Simulation summary

When Ni$_{5}$Ta (P-62m, hexagonal) is calculated with r²SCAN, the unit-cell volume (6 atoms) is 68.91 Å³.